Calculated properties

| compound | space group | method | result |
|---|---|---|---|
| thallium tungsten fluoride Tl$_{3}$WF$_{6}$ | C2/m, monoclinic | r2SCAN+U | Curie temperature 1.6 K; mean field temperature 2.1 K; Curie Weiss temperature 2.1 K; magnon bandwidth 0.53 meV; spin wave stiffness 2.2 meV Å²; exchange stiffness 0.01 pJ/m |
| lanthanum magnesium ruthenium oxide La$_{2}$MgRuO$_{6}$ | R$\bar{3}$, rhombohedral | DFT-r2SCAN | Curie temperature 39 K; mean field temperature 50 K; Curie Weiss temperature 50 K; magnon bandwidth 18 meV; spin wave stiffness 62 meV Å²; exchange stiffness 0.40 pJ/m |
| NaLiMnCl6 | P312 | r2SCAN+U | Curie temperature 9.9 K; mean field temperature 15 K; Curie Weiss temperature 15 K; magnon bandwidth 4.1 meV; spin wave stiffness 11 meV Å²; exchange stiffness 0.06 pJ/m |
| Li$_{3}$Fe$_{2}$(PO$_{4}$)$_{3}$ | R$\bar{3}$, rhombohedral | r2SCAN+U | Curie temperature 32 K; mean field temperature 41 K; Curie Weiss temperature -49 K; magnon bandwidth 4.4 meV |